Calculated properties

At the optPBE-vdW level, NiYSe (space group Amm2) shows a volume of the conventional unit cell (6 atoms) of 111.3 Å³ and a volume per atom of 18.55 Å³.
At the GGA-PBEsol level, HfTa₂CN₂ (space group P3m1) shows a volume of the conventional unit cell of 65.81 Å³ and a number of atoms in the cell of 6.
At the r2SCAN+rVV10 level, Ca2MgTe3 (space group P63/mcm) shows a volume of the conventional unit cell of 361.8 Å³, a number of atoms in the cell of 12 and a volume per atom of 30.15 Å³.
At the r²SCAN level, RbSbP₂Se₆ (space group P2₁) shows a volume of the conventional unit cell (Z = 2) of 600.8 Å³ and a volume per atom of 30.04 Å³.